KLiTe in Pnma; WC (remark: doubtful: it includes the strain energy of another functional's geometry); energy of formation: -1.05 eV/atom